| compound | space group | case | lab value | functional | remark | computed energy gap [eV] |
|---|---|---|---|---|---|---|
| rhombohedral TlBiMg2O6 (thallium bismuth magnesium oxide) | No. 146 | - | - | HSE | - | 1.99 |
| trigonal TlHgRhF6 (thallium mercury rhodium fluoride) | No. 149 | - | - | HSE | - | 3.40 |
| orthorhombic Cd-Zn-Al compound Cd3Zn2Al | No. 65 | - | - | r²SCAN | - | 0.00 |
| Ta2BeP | P21/m | - | - | r²SCAN | - | 0.00 |
| trigonal GaSiAsSe | No. 156 | - | - | HSE | - | 1.45 |
| orthorhombic NTe | No. 63 | starting from the Cmcm structure | - | HSE | - | 0.00 |
| monoclinic C6Cl4BrNO | No. 4 | - | - | HSE06+D3(BJ) | - | 2.58 |
| tetragonal BSi2As | No. 122 | - | - | PBE0-1/3 | - | 1.71 |
| CsCl-type VRu | - | ε_biax = -1% in the (111) plane | unstrained VRu (CsCl type, Pm-3m): band gap = 0 eV (a metal, no gap) | HSE | - | 0.00 |
| Ca3Zn5S7Se | P3m1 | - | - | HSE | - | 2.45 |
| trigonal NaCoGaF6 (sodium cobalt gallium fluoride) | No. 163 | - | - | HSE | - | 5.10 |
| orthorhombic Zr3CuS (zirconium copper sulfide) | No. 63 | - | - | r²SCAN | - | 0.00 |
| tetragonal AgSbH5F | No. 107 | - | - | HSE | - | 0.00 |
| KIrCl2F4 | P42/mcm | - | - | HSE | - | 1.54 |
| PuCl4 | P2/c | - | - | HSE | - | 2.36 |
| Zr6Rh5Cu | Immm | - | - | r²SCAN | - | 0.00 |
| trigonal Sr2NH (strontium nitride hydride) | No. 164 | lattice fixed to that of Ba2NH | - | HISS+SOC | - | 2.88 |
| orthorhombic InGa3PAs3 | No. 38 | - | - | HSE | - | 0.86 |
| Sn5SiGe6 | P3m1 | - | - | LDA | - | 0.00 |
| monoclinic Cd3HgS3Se | No. 8 | (010) slab, 6.3-Å-thick slab | - | HSEsol | - | 2.54 |
| triclinic C11H13Cl2N3OPt | No. 2 | - | - | r²SCAN+rVV10 | - | 2.50 |
| orthorhombic Sr-Mg-Pt-Sn compound SrMg2PtSn | No. 42 | - | - | HSE | - | 0.00 |
| bct tin | No. 139 | - | Sn (α): band gap = 0.0 eV (0 K, direct) | WC | - | 0.00 |
| wolframite-type scandium tantalate | - | - | - | vdW-DF-cx | - | 4.04 |
| C20H13NO2 | P21 | - | - | HSE | - | 2.76 |
| hexagonal Fe7B3 (iron boride) | No. 186 | - | - | r²SCAN | - | 0.00 |
| YHfNi | Cmcm | - | - | r²SCAN | - | 0.00 |
| monoclinic WP4O12 | No. 15 | - | - | HSE | - | 2.14 |
| tetragonal SrCaCu4O4 (strontium calcium copper oxide) | No. 119 | +4.5% [100]/[001] shear strain | - | HSE | doubtful: the cells may differ in a second way, such as a distortion that only some of them made, so their differences needn't come from the stated change | 2.92 |
| monoclinic CaFe3F9 (calcium iron fluoride) | No. 11 | - | - | HSE | - | 1.64 |
| trigonal Li15Mg3N7 (lithium magnesium nitride) | No. 156 | - | - | r²SCAN | - | 2.10 |
| tetragonal Au5Zn4Ge (gold zinc germanide) | No. 123 | at 8 GPa | - | HSE | - | 0.00 |